DFT results

formula	symmetry	theory	result
K<sub>3</sub>CeY<sub>2</sub>Se<sub>6</sub>	C2/m	r2SCAN+rVV10	second-order elastic constant C<sub>46</sub> 9.8 GPa
P6/mmm MgB<sub>2</sub>(10-10)/I4<sub>1</sub>/a BaAu<sub>2</sub>O<sub>4</sub>(112) interface	-	r2SCAN+rVV10	minimum distance across the interface d<sub>min</sub> 1.39 angstrom
K<sub>3</sub>NaMo<sub>2</sub>O<sub>8</sub>	C2/c	r²SCAN	K RMS displacement per axis at 0 K 0.066 angstrom; Na RMS displacement per axis at 0 K 0.066 angstrom; Mo RMS displacement per axis at 0 K 0.041 angstrom; O RMS displacement per axis at 0 K 0.077 angstrom
Na<sub>2</sub>CeNp<sub>2</sub>S<sub>6</sub>	C2/m	r2SCAN+rVV10	magnetic moment 0.73 μ_B/atom